C32H34N4O10 [P-1] / r²SCAN+rVV10 shifted to the HSE06 gap / refractive index at long wavelengths: 1.78 / electronic permittivity: 3.16 / refractive index at 589 nm: 1.78 / birefringence at long wavelengths: 0.364 / birefringence at 589 nm: 0.531 / onset of direct absorption at 1 per μm: 1.82 eV
FrMnFeF₆ [Imma, No. 74] / r²SCAN+U / Curie temperature: 109 K / mean field temperature: 231 K / Curie Weiss temperature: -433 K / magnon bandwidth: 31 meV
Ca₃InP₃ [Pnma, No. 62] / r2SCAN meta-GGA / highest polar longitudinal frequency: 338 cm-1
scheelite-type CaZnF₄, Fᵢ, under the most favorable growth conditions for the defect / r²SCAN with HSE06 band edges (remark: further charges may be stable) / formation energy with Fermi level at valence band top (charge 0): 0.70 eV / formation energy with Fermi level at valence band top (charge -1): 3.58 eV
EuLuAgTe₃ [Cmcm, No. 63] / r²SCAN+rVV10 / effective density of valence states at 300 K: 9.4e+20 per cm³ / distance to the next valence band of its spin: 0.00 eV / distance to the valence top of the other spin: 0.64 eV
amorphous Ge39Si17Se44 / r²SCAN+rVV10 (remark: a learned potential made the glass) / harmonic heat capacity (100 K): 0.226 J/(g K) / harmonic heat capacity (150 K): 0.280 J/(g K) / harmonic heat capacity (200 K): 0.310 J/(g K) / harmonic heat capacity (250 K): 0.327 J/(g K) / harmonic heat capacity (300 K): 0.338 J/(g K) / harmonic heat capacity (400 K): 0.350 J/(g K)
Sr₂CeO₄ (distrontium cerium oxide) [Pbam, No. 55], (010) slab, terminated by O over Sr, from the bulk band edges / r2SCAN meta-GGA / surface ionization energy: 4.25 eV
Sc4Mg3Rh [P4/mmm] / r2SCAN meta-GGA / shear modulus: 23.3 GPa / Young's modulus: 61.6 GPa / Poisson ratio: 0.32 / density: 3.42 g/cm³ / hydrostatic bulk modulus: 54.3 GPa / universal anisotropy index: 5.4
TaFeGe [P-62m, No. 189], Al_Ge (next to 6 Fe and 3 Ta), doped with 16.7% aluminum / r2SCAN meta-GGA / spin polarisation near the Fermi level: -11.45 % / largest spin moment on one atom: 1.805 μB
Ba₂HgTeO₆ [C2/m, No. 12] / r2SCAN meta-GGA / electron density of states mass: 0.56 m_e / effective density of conduction states at 300 K: 1e+19 per cm³ / distance to the next conduction band: 3.72 eV / hole mass: 1.3 m_e / hole density of states mass: 2.1 m_e / effective density of valence states at 300 K: 7.6e+19 per cm³
CaMg₅Bi₄ [P-3m1, No. 164] / r2SCAN meta-GGA / density: 5.726 g/cm³ / mean distance to the nearest neighbour: 2.974 Å / lattice constant a: 4.703 Å / lattice constant c: 15.10 Å / mean distance from the Bi site to its 7 nearest neighbours: 3.061 Å
Pt₂VGe [Pmma, No. 51] / r2SCAN meta-GGA / sizes of spin moments (with spin-orbit coupling, V): 1.42 μB
C₃₈H₃₂F₂N₂Si₂ [P-1, No. 2] / r²SCAN+rVV10 / mean Bader charge (N): -0.55 e / mean Bader charge (H): 0.05 e / mean Bader charge (Si): 3.03 e / mean Bader charge (C): -0.13 e / mean Bader charge (F): -0.88 e
tetragonal ZnSnAs₂ (110)/cubic CdS (110) heterointerface / HSE06 hybrid DFT (remark: not checked against measurements) / valence offset (film less substrate): 1.46 eV / conduction offset (film less substrate): 0.01 eV
TiNbTe₄ [P2/m, No. 10] / r²SCAN+rVV10 / permittivity at 633 nm (ε1): 4.1 / permittivity at 633 nm (ε2): 6.9
Li₅GeP₃ [P2₁/c, No. 14] / r2SCAN meta-GGA / calculated least direct gap: 1.54 eV
ScTa(PO₄)₂(SO₄) [Cc, No. 9] / r²SCAN shifted to the HSE06 gap / refractive index at 589 nm (at 15° from c): 1.70 / refractive index at 589 nm (along b): 1.70 / refractive index at 589 nm (at 20° from a): 1.71
MgB₂O₄ (magnesium metaborate) [I-4, No. 82] / r2SCAN meta-GGA / magnetic moment: 0.00 μB per atom
W₃Rh [Pm-3n, No. 223] / SevenNet-0 (machine-learned potential) / lowest optical phonon at the zone centre (negative if imaginary): 76.27 cm⁻¹
Cu₂Ti₂GeO₈ [C2/m, No. 12] / HSE06, on the structure from r²SCAN+U, of the electrons alone, at long wavelengths / refractive index: 2.143 / birefringence: 0.300
SnSi₇ [I-42m, No. 121], -1% (001) biaxial strain / DFT (PBEsol) / calculated band gap: 0.22 eV
cubic yttrium(III) oxide, free carriers (electrons) / r²SCAN + spin-orbit coupling / Seebeck coefficient at 600 K (doping 1e+18 per cm³): -510 μV/K / Seebeck coefficient at 600 K (doping 1e+19 per cm³): -314 μV/K / Seebeck coefficient at 600 K (doping 1e+20 per cm³): -138 μV/K / Seebeck coefficient at 600 K (doping 1e+21 per cm³): -35 μV/K
Mg₂CuZn₃ [P6₃/mmc, No. 194] / r2SCAN meta-GGA / plasma frequency: 6.23 eV / rms Fermi velocity: 8.76 ×10⁵ m/s / resistivity times mean free path: 12.1 ×10⁻¹⁶ Ω m² / lowest plasma frequency: 5.74 eV / highest plasma frequency: 7.09 eV / resistivity times mean free path along best axis: 9.71 ×10⁻¹⁶ Ω m²
MnFeCoPd [P4mm, No. 99], (110) slab, slab thickness = 7.7 Å / GAM (remark: doubtful: it includes the strain energy of another functional's geometry) / surface energy: 1.44 J/m²
Rb₂CaMgBi₂ [P-4m2, No. 115] / r²SCAN+D3(BJ) / hole mass (harmonic mean over directions): 0.741 m_e
Ho2Si4CN6 [P21/c], Sm on Ho's site, site 4e at 0.17 0.07 0.91, in the growth that favours it most / r²SCAN with HSE06 band edges (remark: Its formation energy is below zero at every Fermi level, so either the crystal takes up this defect in bulk, or a competing phase that would limit it isn't listed) / formation energy with Fermi level at valence band top (charge +1): -0.41 eV / formation energy with Fermi level at valence band top (charge 0): -0.19 eV
AgZn₂InO₄ [I-42m, No. 121], [110] axis strained uniaxially by -2% / r²SCANh / calculated smallest direct gap: 0.874 eV / energy relative to the unstrained cell: 1.377 meV/atom / uniaxial stress, positive in tension: -1.619 GPa
C₁₄H₂₀O₂S [P1, No. 1] / r²SCAN+rVV10 / energy above hull: 160 meV/atom / cohesive energy: 4.57 eV/atom / density: 1.27 g/cm³
Rb₄K₂Fe₂O₅ [C2/m, No. 12] / r²SCAN+U / bulk modulus: 36 GPa
La₆PSe₅ [C2/m, No. 12] / r²SCAN+rVV10 (remark: metallic, and in good metals electrons carry most of the heat) / bulk over shear modulus: 1.94 / longitudinal sound speed: 4.52 km/s / transverse sound speed: 2.50 km/s / mean sound speed: 2.79 km/s / Debye temperature: 273 K / minimum lattice thermal conductivity: 0.57 W/(m K)
K₂Au₃ [Immm, No. 71] / DFT (PBEsol) / magnetic moment: 0.00 μB per atom
fcc Ag (111) on a hexagonal BN (0001) substrate / r²SCAN+rVV10 (remark: this method failed a lab check: work of separation) / work of separation: 0.460 J/m²